According to r2SCAN with spin-orbit coupling, SrLaSn<sub>2</sub>As<sub>3</sub> (R3m, No. 160) has a Rashba spin-orbit coupling strength at the top of the valence band in r2SCAN of 0.47 eV Å and a valley splitting at the valence band maximum (r2SCAN) of 0.000 meV.